First-principles data

crystal, space group, functional, net magnetization [μB per atom]
Fe6IrGe, R-3m, r2SCAN meta-GGA, 2.17
BeGeN2, P-4m2, r²SCAN+rVV10, 0.00